Simulation summary

Calculations on monolayer WS2 on Co(10-10) with r2SCAN+rVV10 yield a unrelaxed work of separation of 1.109 J/m², a spacing of 2.092 Å, a work function of the contact of 4.835 eV and a change of vacuum level on adding the sheet of -0.312 eV.
Calculations on monolayer GaSe on Sb(0001) with r2SCAN+rVV10 yield a unrelaxed work of separation of 0.208 J/m², a spacing of 3.58 Å, a work function of the contact of 4.25 eV and a change of vacuum level on adding the sheet of -0.0943 eV.
Calculations on the Cu(111)/1L-antimonene junction with r2SCAN+rVV10 yield a unrelaxed work of separation of 1.229 J/m², a spacing of 2.398 Å, a work function of the contact of 5.029 eV and a change of vacuum level on adding the sheet of -0.837 eV.
Calculations on monolayer BiOI on HfSiS with r2SCAN+rVV10 yield a unrelaxed work of separation of 0.236 J/m², a spacing of 3.48 Å, a work function of the contact of 4.78 eV and a change of vacuum level on adding the sheet of -0.0476 eV.